{"formula": "Sc₂AsS", "sg": "#129", "xc": "DFT (r2SCAN)", "crystallographic density Dx [g/cm^3]": 4.27, "energy above the convex hull of competing phases [meV/atom]": 18, "energy of cohesion [eV atom⁻¹]": 5.33, "density of states at the Fermi level [per eV per atom]": 0.36}